DFT results

The neutral Ru vacancy (V(Ru)) (site 3 of 3) in tetragonal Sc4Ru3Pd [P4/mmm] (supercell of 32 atoms) was studied in r2SCAN+SOC, where its electronic DOS in a window of about ±0.4 eV centered on the Fermi energy equals 0.492 states/eV per atom. The neutral O vacancy (V(O)) (6-fold site) in cubic Sr6NbO8 [Fm-3m] (supercell of 30 atoms) was studied in N12, where its electronic DOS in a window of about ±0.4 eV centered on the Fermi energy equals 0.390 states/eV per atom. monoclinic Cd6Se2Te3S [C2] was studied in r2SCAN, where its electronic DOS in a window of about ±0.4 eV centered on the Fermi energy equals 0.158 states/eV per atom. Within HSE06, cubic Hf4GeC3 [Pm-3m] is found to have an electronic DOS in a window of about ±0.4 eV centered on the Fermi energy of 0.109 states/eV per atom.